Calculated properties

MS2 gives Ba2TiRuO6 in P4/mmm a calculated band-gap energy of 0.00 eV. r2SCAN+rVV10 gives Pb2MgI6 in P-31m a calculated band-gap energy of 2.86 eV. DFT (r2SCAN) gives triclinic Pd₂S₂SeTe in P1 (under biaxial strain of +1% in the (001) plane) a calculated band-gap energy of 0.35 eV. hybrid DFT (HSE06) gives tetragonal As₂Ca₂Sn in P4/mbm a calculated band-gap energy of 0.00 eV. DFT (PBEsol) predicts that B2AsSb in P-4m2 (-0.75% uniaxial strain along [001]) has a calculated band-gap energy of 0.70 eV. hybrid DFT (HSE06) gives tetragonal As₂CsKMg₂ in P4mm a calculated band-gap energy of 1.81 eV. hybrid DFT (HSE06) predicts that orthorhombic Ge₆Hf₂Ti in C222 has a calculated band-gap energy of 0.00 eV. r2SCAN+D3(BJ) gives SbNS2Cl6 in Immm (at 0.5 GPa) a calculated band-gap energy of 1.79 eV. PBEsol+DMFT predicts that tetragonal Cu₄MgMnZn₂ in P4/mmm has a calculated band-gap energy of 0.00 eV. hybrid DFT (HSE06) gives orthorhombic Bi₂Cs₂RbSc in Ibam a calculated band-gap energy of 1.07 eV. r2SCAN+U gives Ni2MnSbO6 in P1 a calculated band-gap energy of 1.09 eV. hybrid DFT (HSE06) gives orthorhombic BiCr₂GdO₈ in Imm2 a calculated band-gap energy of 1.90 eV.